B(OMe)2(N1CC1), 450 °C
functional: B3LYP-D3(BJ)
reaction energy on oxide: -0.54 eV

Ge(iPr)Cl2(N(CCF)C(C)(C)C), 400 °C
functional: B3LYP-D3(BJ)
reaction energy on oxide: -0.54 eV